Simulation summary

ordered Ta0.5Nb0.5OBr2I (space group No. 8), +1.6% [001] uniaxial strain, lateral dimensions fixed
functional: SevenNet-0+D3(BJ) (machine-learned potential)
lowest optical phonon frequency at Γ (imaginary shown as negative): -115.7 1/cm

NaSrTiNbO6 (space group No. 216)
functional: BEEF-vdW
lowest optical phonon frequency at Γ (imaginary shown as negative): -184.8 1/cm

SrCr2C2 (space group No. 139), (001) in-plane biaxial strain of +1%, no out-of-plane cell relaxation
functional: r2SCAN
lowest optical phonon frequency at Γ (imaginary shown as negative): 71.19 1/cm

Co2AlGe2 (space group P-3m1)
functional: SevenNet-l3i5 (machine-learned potential)
lowest optical phonon frequency at Γ (imaginary shown as negative): 113.4 1/cm

Nb4Mn4Ni4Zn3Ga (space group P-43m)
functional: PBEsol
lowest optical phonon frequency at Γ (imaginary shown as negative): 101.2 1/cm

ordered Cs0.5K0.5H (space group No. 160)
functional: LDA
lowest optical phonon frequency at Γ (imaginary shown as negative): 65.21 1/cm
direction-averaged optical dielectric constant: 3.380
direction-averaged n(0): 1.838
n_e − n_o: 0.037

Ru5Ni (space group No. 187), uniaxial strain ∥ [1-100]: +2.4%
functional: PBEsol
lowest optical phonon frequency at Γ (imaginary shown as negative): 82.85 1/cm

RhPtAl2 (space group No. 47)
functional: HSE06
lowest optical phonon frequency at Γ (imaginary shown as negative): 97.83 1/cm